Calculated properties

When Fm-3m TaN(100) on R-3m CdCN2(11-20) is calculated with r²SCAN+rVV10 with HSE06 band edges (remark: this method failed a lab check: a barrier's change between two metals on one substrate), the E_c − E_F at the interface is 1.62 eV and the E_F − E_v at the interface is 1.98 eV. We ran r²SCAN+rVV10 with HSE06 band edges on the bcc W(100)/ferroelectric orthorhombic HfO2(100) contact (remark: this method failed a lab check: a barrier's change between two metals on one substrate) and found that its E_c − E_F at the interface is 1.82 eV and its E_F − E_v at the interface is 4.22 eV. We ran r²SCAN+rVV10 with HSE06 band edges on the Ru(0001)/rhombohedral trifluoride-type AlF3(01−12) interface and found that its E_c − E_F at the interface is 2.36 eV. We ran r²SCAN with HSE06 band edges on Ti5Ge3 on InAlAs2(001) (remark: this method failed a lab check: a barrier's change between two contacts on one III–V crystal; this method failed a lab check: a barrier's change between two nitrides or other such compounds on Si or Ge) and found that its E_c − E_F at the interface is 0.71 eV and its E_F − E_v at the interface is 0.65 eV. When the orthorhombic Ti9Se2(010)/layered LiNbO2(0001) contact is calculated with r²SCAN+rVV10 with HSE06 band edges (remark: this method failed a lab check: a barrier's change between two metals on one substrate), the E_c − E_F at the interface is 2.17 eV and the E_F − E_v at the interface is 0.19 eV. When TaIr on InGaAs2(001) is calculated with r²SCAN with HSE06 band edges (remark: this method failed its lab check), the E_c − E_F at the interface is -0.11 eV and the E_F − E_v at the interface is 0.63 eV. We ran r²SCAN+rVV10 with HSE06 band edges on monolayer HfSe2 on Mo(100) (remark: this method failed a lab check: a barrier's change between two contacts, against spectra) and found that its E_c − E_F at the interface is 0.237 eV and its E_F − E_v at the interface is 0.899 eV. When the rhombohedral Y2C(10-14)/orthorhombic AlInN2(110) [wurtzite (10-10)] contact is calculated with r²SCAN+rVV10 with HSE06 band edges (remark: this method failed a lab check: a barrier's change between two metals on one substrate), the E_c − E_F at the interface is -0.01 eV and the E_F − E_v at the interface is 2.52 eV. When TiAl on a CdSe(10-10) substrate is calculated with r²SCAN with HSE06 band edges (remark: this method failed a lab check: a barrier's change between two contacts on one III–V crystal; this method failed a lab check: a barrier's change between two nitrides or other such compounds on Si or Ge), the E_c − E_F at the interface is -0.20 eV and the E_F − E_v at the interface is 1.61 eV. We ran r²SCAN+rVV10 with HSE06 band edges on Fm-3m Al(110) on P-4m2 AlInAs2(112) [zincblende (110)] (remark: this method failed a lab check: a barrier's change between two metals on one substrate) and found that its E_c − E_F at the interface is 0.576 eV and its E_F − E_v at the interface is 0.822 eV. We ran r²SCAN+rVV10 with HSE06 band edges on P-3m1 Ta2C(0001) on P-3m1 SnS2(0001) (remark: this method failed a lab check: a barrier's change between two metals on one substrate) and found that its E_c − E_F at the interface is 0.952 eV and its E_F − E_v at the interface is 1.33 eV. We ran r²SCAN+rVV10 with HSE06 band edges on Fm-3m Pd(100) on Pm-3m LaAlO3(110), fit 3 (remark: this method failed a lab check: a barrier's change between two metals on one substrate) and found that its E_c − E_F at the interface is 1.99 eV and its E_F − E_v at the interface is 2.88 eV. We ran r²SCAN+rVV10 with HSE06 band edges on P4/mmm TiAl(101) on Fm-3m ZrO2(111) (remark: this method failed a lab check: a barrier's change between two metals on one substrate) and found that its E_c − E_F at the interface is 0.758 eV and its E_F − E_v at the interface is 4.24 eV. When Cr on BeTe(001) is calculated with r²SCAN with HSE06 band edges (remark: this method failed a lab check: a barrier's change between two contacts on one III–V crystal; this method failed a lab check: a barrier's change between two nitrides or other such compounds on Si or Ge), the E_c − E_F at the interface is 2.32 eV and the E_F − E_v at the interface is 0.09 eV. When Nb6C5 on an O-terminated diamond(110) substrate is calculated with r²SCAN with HSE06 band edges (remark: this method failed its lab check), the E_c − E_F at the interface is 3.60 eV and the E_F − E_v at the interface is 1.70 eV. When Rh(111) on AlF3(11−20) (rhombohedral trifluoride structure) is calculated with r²SCAN+rVV10 with HSE06 band edges, the E_c − E_F at the interface is 2.07 eV. We ran r²SCAN+rVV10 with HSE06 band edges on the orthorhombic TiGe2(111)/tetragonal AgTaF6(001) contact (remark: this method failed a lab check: a barrier's change between two metals on one substrate) and found that its E_c − E_F at the interface is 2.35 eV and its E_F − E_v at the interface is 2.85 eV. We ran r²SCAN with HSE06 band edges on TaPt3 on a Ge(110) substrate (remark: this method failed its lab check) and found that its E_c − E_F at the interface is 0.54 eV and its E_F − E_v at the interface is 0.11 eV. We ran r²SCAN with HSE06 band edges on Er on a Si(111) substrate (remark: this method failed a lab check: a barrier's change between two contacts on one III–V crystal; this method failed a lab check: a barrier's change between two nitrides or other such compounds on Si or Ge; 4f levels left out) and found that its E_c − E_F at the interface is 0.0963 eV and its E_F − E_v at the interface is 1.02 eV. As measured, Er on Si has a Schottky barrier for electrons of 0.39 eV (n-type Si, contact is silicide formed by reaction of the metal) and a Schottky barrier for holes of 0.68 eV (p-type Si). When Pm-3n Mo3Ga(100) on I-42d SiO2(001) is calculated with r²SCAN+rVV10 with HSE06 band edges (remark: this method failed a lab check: a barrier's change between two metals on one substrate), the E_c − E_F at the interface is 3.06 eV and the E_F − E_v at the interface is 4.77 eV. We ran r²SCAN+rVV10 with HSE06 band edges on the orthorhombic NbB(001)/cubic Dy2O3(110) contact (remark: this method failed a lab check: a barrier's change between two metals on one substrate; 4f levels left out) and found that its E_c − E_F at the interface is 1.51 eV and its E_F − E_v at the interface is 3.98 eV. When WN on a ZnTe(001) substrate is calculated with r²SCAN with HSE06 band edges (remark: this method failed its lab check), the E_c − E_F at the interface is 1.28 eV and the E_F − E_v at the interface is 0.67 eV. When Pm-3m TmMg(100) on P63/mmc MoS2(0001) is calculated with r²SCAN+rVV10 with HSE06 band edges (remark: this method failed a lab check: a barrier's change between two metals on one substrate; 4f levels left out), the E_c − E_F at the interface is 0.55 eV and the E_F − E_v at the interface is 0.90 eV. When the marcasite-type CuSe2(101)/tetragonal PbF4(001) contact is calculated with r²SCAN+rVV10 with HSE06 band edges (remark: this method failed a lab check: a barrier's change between two metals on one substrate), the E_c − E_F at the interface is -0.00851 eV and the E_F − E_v at the interface is 3.76 eV. When Sr5Si3 on Si(001), with segregated Au is calculated with r²SCAN with HSE06 band edges (remark: this method failed its lab check), the E_c − E_F at the interface is 0.50 eV and the E_F − E_v at the interface is 0.62 eV. When NiSi0.5Ge0.5(10-1)/Si0.5Ge0.5(111) contact with La_Ni at the interface (areal density 1.88 × 10¹⁴ cm⁻²) is calculated with r²SCAN (remark: another sort of site lies lower; a lone dopant may differ; an idealized interface; this method failed its lab check), the electron Schottky barrier height is 0.37 eV and the Schottky barrier height to p-type material, φ_Bp is 0.23 eV. We ran r²SCAN with HSE06 band edges on Rh on O-terminated diamond(110) (remark: this method failed its lab check) and found that its E_c − E_F at the interface is 3.62 eV and its E_F − E_v at the interface is 1.68 eV. We ran r²SCAN+rVV10 with HSE06 band edges on the orthorhombic TiGe2(010)/orthorhombic SrCaSi(100) contact (remark: this method failed a lab check: a barrier's change between two metals on one substrate) and found that its E_c − E_F at the interface is 0.07 eV and its E_F − E_v at the interface is 0.78 eV. We ran r²SCAN with HSE06 band edges on PdCu3 on β-Ga2O3(100) (remark: this method failed its lab check) and found that its E_c − E_F at the interface is 1.13 eV and its E_F − E_v at the interface is 3.06 eV. We ran r²SCAN with HSE06 band edges on Ta2Ni on 6H-SiC(000-1) (remark: this method failed its lab check) and found that its E_c − E_F at the interface is 1.03 eV and its E_F − E_v at the interface is 1.88 eV. When the fcc Al(100)/cubic CsCl(110) contact is calculated with r²SCAN+rVV10 with HSE06 band edges (remark: this method failed a lab check: a barrier's change between two metals on one substrate), the E_c − E_F at the interface is 2.59 eV and the E_F − E_v at the interface is 4.00 eV. We ran r²SCAN with HSE06 band edges on RhGe on an AlSb(110) substrate (remark: this method failed a lab check: a barrier's change between two contacts on one III–V crystal; this method failed a lab check: a barrier's change between two nitrides or other such compounds on Si or Ge) and found that its E_c − E_F at the interface is 1.01 eV and its E_F − E_v at the interface is 0.564 eV.